{"formula": "Au2HfO5", "sg": "P21/c", "xc": "PET-MAD, harmonic, at constant volume, on a structure that the potential relaxed and DFT didn't", "harmonic heat capacity at 298 K by a learned potential [J/(mol K)]": 152.0}
{"formula": "AlZr₃N₅ (aluminum zirconium nitride)", "sg": "C2/m, No. 12", "xc": "PET-MAD, harmonic, at constant volume, on a structure that the potential relaxed and DFT didn't", "harmonic heat capacity at 298 K by a learned potential [J/(mol K)]": 162.9}
{"formula": "Sr₆Ge (strontium germanide)", "sg": "P2₁/m, No. 11", "xc": "PET-OMat, harmonic, at constant volume, on a structure that the potential relaxed and DFT didn't", "harmonic heat capacity at 298 K by a learned potential [J/(mol K)]": 172.2}
{"formula": "Mo5N4", "sg": "P21/c", "xc": "PET-MAD, harmonic, at constant volume, on a structure that the potential relaxed and DFT didn't", "harmonic heat capacity at 298 K by a learned potential [J/(mol K)]": 180.0}